First-principles data

## Sm2O2(SO4) (C2/c)
DFT-r2SCAN results
remark: 4f moments left out
net magnetic moment: 0.00 μB per atom